First-principles data

Formula	Space group	Functional	Result
monoclinic Ta(CN2)N	C2/m	r²SCAN+rVV10	volume of the conventional unit cell 265.4 Å³; number of atoms in the cell 20; volume per atom 13.27 Å³
monoclinic ordered Cs0.5K1.5Se3	Cm	GGA-PBE	cell volume V 683.8 Å³; number of atoms in the cell 20; volume per atom 34.19 Å³